DFT results

We ran PBEsol+U+SOC on Br2Cl4K2Mn (101) (I4/mmm) (5.7 Å thin film) and found that its surface ionization energy is 6.37 eV.